formula, symmetry, experimental value, method, magnetic polarization J (spin only) [T]
FeNi3, "I4/mmm, tetragonal", "FeNi3 (Pm-3m): saturation magnetisation = 1.21 T (aged for maximum atomic ordering, approximate value)", r²SCAN + spin-orbit coupling, 1.38